Computed values

DFT (r2SCAN) predicts that IrRuFeSi (#216) has a nearest-neighbour bond length d(Fe–Ir) of 2.56 Å, a nearest-neighbour bond length d(Fe–Ru) of 2.56 Å and a nearest-neighbour bond length d(Ru–Si) of 2.56 Å.